Task: estimate the PET-OMat-S (machine-learned potential) result for RbCsMgCl₄ (space group I4mm, No. 107).
Answer: average volume per atom 31 Å³/atom

Task: estimate the rSCAN result for CsRb2At3 (space group P-3m1) (-0.5% biaxial strain in the (0001) plane).
Answer: average volume per atom 57 Å³/atom